First-principles data

When CaTi(SO4)3 (R3c) is calculated with r²SCAN, the average volume per atom is 14.6 Å^3/atom.
When Pb$_{2}$BiSbO$_{8}$ (Cmmm) is calculated with r²SCAN, the average volume per atom is 14.1 Å^3/atom.
When MgZn$_{2}$P$_{2}$ (P$\bar{3}$m1) is calculated with r²SCAN, the average volume per atom is 17.3 Å^3/atom.
When Ga$_{2}$RuO$_{6}$ (P2$_{1}$/c) is calculated with r²SCAN, the average volume per atom is 10.8 Å^3/atom.
When Sr₄In₃AuN₄ (I4mm) ((001) biaxial strain, ε = +0.75%) is calculated with GGA-PBEsol, the average volume per atom is 19.8 Å^3/atom.
When CeSm$_{4}$N$_{5}$ (I4/m) is calculated with r²SCAN, the average volume per atom is 16.0 Å^3/atom.
When Y$_{11}$Cu$_{4}$In$_{9}$ (Cmmm) is calculated with r²SCAN, the average volume per atom is 24.2 Å^3/atom.
When SrIn$_{2}$Te$_{2}$Se$_{2}$ (Cccm) is calculated with r2SCAN+rVV10, the average volume per atom is 32.6 Å^3/atom.
We ran HSE on Pd$_{2}$CuAl$_{3}$ (P4/mmm) and found that its average volume per atom is 13.9 Å^3/atom.
When Hf3CB2 (I4/mmm) is calculated with BEEF-vdW, the average volume per atom is 13.5 Å^3/atom.
We ran r2SCAN+rVV10 on USbSe$_{4}$ (P2$_{1}$/m) and found that its average volume per atom is 26.3 Å^3/atom.
When LaLi$_{5}$F$_{8}$ (I$\bar{4}$m2) is calculated with GGA-PBEsol, the average volume per atom is 10.9 Å^3/atom.
We ran MACE-MPA-0 (machine-learned potential) on Hf4ZrTi3O4 (Cm) (-1.6% biaxial strain in the (010) plane) and found that its average volume per atom is 14.1 Å^3/atom.
We ran MACE-MPA-0 (machine-learned potential) on Rh2Co (C2/m) and found that its average volume per atom is 13.2 Å^3/atom.
We ran r²SCAN on AgIn$_{5}$O$_{8}$ (F$\bar{4}$3m) and found that its average volume per atom is 13.9 Å^3/atom.
We ran r²SCAN on YNiSi (I4$_{1}$md) and found that its average volume per atom is 18.0 Å^3/atom.